When FeAl8Mo7O24 (space group Pm) is calculated with r²SCAN+U, the unit cell volume (Z = 1) is 475.2 Å³.
We ran LDA on CoIrSi2 (space group Pmn2_1, orthorhombic) and found that its conventional cell volume is 99.91 Å³, its number of atoms in the cell is 8 and its volume per atom is 12.49 Å³.
When MoHf (space group Pm-3m, cubic) is calculated with r²SCAN, the unit cell volume (2 atoms) is 36.28 Å³ and the volume per atom is 18.14 Å³.
When ordered Cd0.2Hg0.8Se (space group I-4m2, tetragonal) is calculated with r²SCAN+rVV10, the cell volume V is 582.2 Å³ and the number of atoms in the cell is 20.
When SnTi2CaO6 (space group Pmc2_1, orthorhombic) is calculated with r²SCAN, the unit cell volume is 239.0 Å³ and the number of atoms in the cell is 20.
We ran PBE+D3(BJ) on In3GaSe2S2 (space group R3m) and found that its unit cell volume (hexagonal axes) is 635.2 Å³, its number of atoms in the cell is 24 and its volume per atom is 26.47 Å³.
We ran MACE-MPA-0 (machine-learned potential) on Ga8Au4Re3Mn (space group Fmm2, orthorhombic) and found that its cell volume (64 atoms) is 1043 Å³.
When Zn2La3 (space group I4/mmm, tetragonal) is calculated with r²SCAN+rVV10, the volume of the conventional unit cell is 279.0 Å³ and the number of atoms in the cell is 10.
When TiO2 (space group P3_221, trigonal) is calculated with SevenNet-0 (machine-learned potential), the volume of the conventional unit cell is 181.2 Å³ and the number of atoms in the cell is 9.
We ran r²SCAN on Ni6VSi (space group P4/mmm, tetragonal) and found that its cell volume V (8 atoms) is 85.12 Å³.
We ran r²SCAN+rVV10 on SrEuC2O6 (space group P3m1, trigonal) and found that its unit-cell volume (Z = 1) is 126.3 Å³ and its volume per atom is 12.63 Å³.
When PdRb2Se2 (space group Immm, orthorhombic) is calculated with r²SCAN, the unit-cell volume (10 atoms) is 296.1 Å³ and the volume per atom is 29.61 Å³.
We ran r²SCAN on MnMgN2 (space group Fd-3m, cubic) and found that its cell volume (64 atoms) is 578.6 Å³.
We ran r²SCAN on Tc3C2 (space group Cmcm, orthorhombic) and found that its unit cell volume is 216.6 Å³, its number of atoms in the cell is 20 and its volume per atom is 10.83 Å³.
We ran r²SCAN on CoRuIrMgC (space group Pmmm, orthorhombic) and found that its volume of the unit cell (5 atoms) is 61.34 Å³ and its volume per atom is 12.27 Å³.
We ran r²SCAN on GaCdON (space group Pca2_1, orthorhombic) and found that its unit cell volume (16 atoms) is 214.7 Å³.
When SnHfSr2O6 (space group P4/mbm, tetragonal) is calculated with SevenNet-l3i5 (machine-learned potential), the unit cell volume is 276.9 Å³, the number of formula units Z is 2 and the volume per atom is 13.85 Å³.
When Ga3In3Y2N8 (space group P3m1, trigonal) is calculated with Hartree-Fock, the volume of the unit cell is 236.4 Å³ and the number of formula units Z is 1.
When AlGa4La (space group Cmcm, orthorhombic) is calculated with r²SCAN, the conventional cell volume (Z = 4) is 485.5 Å³.
When TiCoO3 (space group R-3, rhombohedral) is calculated with PBEsol, the unit cell volume (hexagonal axes, 30 atoms) is 297.2 Å³ and the volume per atom is 9.907 Å³.
We ran r²SCAN on TlSe-type InTlS2 and found that its cell volume V is 418.0 Å³, its number of atoms in the cell is 16 and its volume per atom is 26.13 Å³.
When Rh3Hf (space group Pm-3m, cubic) is calculated with PBE, the volume of the conventional unit cell (Z = 1) is 61.78 Å³.
When NiAs-type AlAs (space group P6_3/mmc, hexagonal) is calculated with HSE06, the unit-cell volume is 71.83 Å³ and the number of atoms in the cell is 4.
When CeSi2 (space group I4_1/amd, tetragonal) is calculated with r²SCAN, the unit cell volume (12 atoms) is 244.0 Å³ and the volume per atom is 20.33 Å³.